Within r2SCAN meta-GGA, BiCdS2Br (space group C2/m) is found to have a magnetic moment of 0.00 μB per formula unit.